DFT results

Q: What does DFT (PBEsol) give for NbOI2 [C2/m] (remark: doubtful)?
A: The orientationally averaged effective hole mass (harmonic average) is 1.563 m₀.